We ran r2SCAN meta-GGA on intermetallic Ta<sub>4</sub>MnFe<sub>3</sub> (space group P4/mmm) and found that its self-consistent anisotropy field B<sub>a</sub> at the r2SCAN level is 5.4 T, its κ (magnetic hardness, r2SCAN, self-consistent) is 2.95, its (BH)max upper limit (r2SCAN, self-consistent) is 19 kJ/m³ and its magnetisation μ_0M computed with the r²SCAN functional is 0.31 T.